Computed values

With r²SCAN, we obtain for Cd2HfIn in P4/mmm a DOS at the Fermi level (SOC included) of 0.32 per eV per atom.
Calculations on AsBa2Pt6Si in R-3m with r²SCAN yield a DOS at the Fermi level (SOC included) of 0.40 per eV per atom.